Computed values

WMo3SSe7 (P3m1, no. 156)
functional: GFN1-xTB (tight binding)
remark: doubtful: it relaxed to a cell whose proportions differ from the given one's by over 8%
unit cell volume: 233.4 Å³
number of formula units Z: 1
volume per atom: 19.45 Å³

In3GaAlN5 (R3m, no. 160)
functional: LDA
unit cell volume (hexagonal axes, 30 atoms): 398.9 Å³

ZrSc5C3 (Cm, no. 8)
functional: r²SCAN
unit cell volume: 316.3 Å³
number of formula units Z: 2

D022 NbAl3 (I4/mmm, no. 139)
functional: r²SCAN0
unit cell volume: 124.5 Å³
number of atoms in the cell: 8

BaAgSn (P-6m2)
functional: GGA-PBEsol
unit cell volume: 88.92 Å³
number of formula units Z: 1

MgZn2SSe2 (P-3m1, no. 164)
functional: GGA-PBE
unit cell volume (6 atoms): 113.6 Å³

double perovskite Ba2ScNbO6 (Fm-3m, no. 225)
functional: SevenNet-0 (machine-learned potential)
unit cell volume: 578.8 Å³
number of atoms in the cell: 40
volume per atom: 14.47 Å³

Cd5Cu (P4/mmm, no. 123)
functional: r²SCAN
unit cell volume (Z = 1): 117.8 Å³
volume per atom: 19.63 Å³